Simulation summary

compound; symmetry; method; CIELAB lightness L*; CIELAB red-green coordinate a*; b* value; chroma in the CIE L*a*b* colour space
CaMgPd2Al2; P-3m1; DFT-r2SCAN; 90; -10; 35; 36